Calculated properties

We ran r2SCAN+rVV10 on Cs3NaIn2Br6 in C2/m and found that its effective electron mass at 7° to the a direction is 0.55 m_0, its me* along b is 0.56 m_0 and its electron effective mass at 7° from the normal to the ab plane is 1.0 m_0. We ran r²SCAN on monoclinic Na₂Cr₂TiSe₆ in C2/m and found that its conduction-band effective mass along a is 1.4 m_0, its me* along b is 1.7 m_0 and its effective mass of electrons along the ab-plane normal is 6.6 m_0. When triclinic K₂Ca₄Si₈O₂₁ in P1̄ is calculated with r²SCAN, the conduction-band effective mass at 19° from [011] is 0.48 m_0, the conduction-band effective mass at 24° from [110] is 0.50 m_0 and the conduction-band effective mass at 15° from [11̄1] is 0.53 m_0. We ran r2SCAN+rVV10 on tetragonal LaTe₂O₅Br in I4/mmm and found that its electron effective mass in the ab plane is 0.46 m_0 and its electron effective mass along c is 1.9 m_0. When rhombohedral Ca₂YSbO₆ in R3̄ is calculated with r²SCAN, the electron effective mass in the ab plane is 0.49 m_0 and the electron effective mass along c is 0.43 m_0. We ran r2SCAN+rVV10 on rhombohedral RaHgO₂ in R3̄m and found that its electron effective mass in the ab plane is 0.62 m_0 and its electron effective mass along c is 0.43 m_0. When Fe5(PO4)4 in P-1 is calculated with r2SCAN+U, the electron effective mass at 16° from the c axis is 47 m_0. We ran r2SCAN+U on monoclinic TlAg₂NiF₈ in P2/m and found that its electron effective mass along [101] is 5.2 m_0 and its me* along b is 7.0 m_0.